Simulation summary

* cubic ZrO2(111) on an In4Sn3O12(01-1) substrate: r²SCAN+rVV10 with HSE06 band edges valence band offset (ZrO2 relative to In4Sn3O12) 0.358 eV, conduction band offset (ZrO2 relative to In4Sn3O12) 2.57 eV
* SnSiSe4 (P-42c): r²SCAN+rVV10 density-of-states mass of conduction electrons 0.19 m_0, effective density of states at the conduction band edge at 300 K 2e+18 cm⁻³, energy difference between the first and second conduction bands 1.73 eV, hole mass 2.6 m_0, m*_DOS,h 5.4 m_0, valence-band effective DOS at 300 K 3.1e+20 cm⁻³
* HfPtPd2 (P4/mmm): vdW-DF2 lowest ω_opt(Γ) (< 0 if imaginary) 80.09 cm-1
* LaPd2F11 (I4/mcm): r²SCAN computed smallest direct gap 1.78 eV
* IrPd2In3 (Cmmm): r²SCAN imaginary part of the interband dielectric function at 0.5 eV 101, imaginary part of the interband dielectric function at 0.75 eV 32, imaginary part of the interband dielectric function at 1 eV 15, imaginary part of the interband dielectric function at 1.25 eV 9.4, imaginary part of the interband dielectric function at 1.5 eV 7.1, imaginary part of the interband dielectric function at 2 eV 7.5
* MgZn2SeTe2 (P3m1), +3.6% [0001] uniaxial strain: PBEsol strain energy Es 7.870 meV atom⁻¹, uniaxial stress (+ tensile, − compressive) 2.637 GPa
* barium iron tantalate (Ba2FeTaO6) (Fm-3m): r²SCAN (remark: not the ground state) lowest ω_opt(Γ) (< 0 if imaginary) 125.8 cm-1
* LiScPtGe (F-43m): r²SCAN formation energy -0.96 eV atom⁻¹